DFT results

compound	symmetry	case	functional	result
ZnAl2Te4	I-4	-	PBEsol	cell volume per atom 29.9 Å^3/atom
MnBiSbTe4	R3m	sheet, 1 layer	LDA	cleaving energy 0.28 J m-2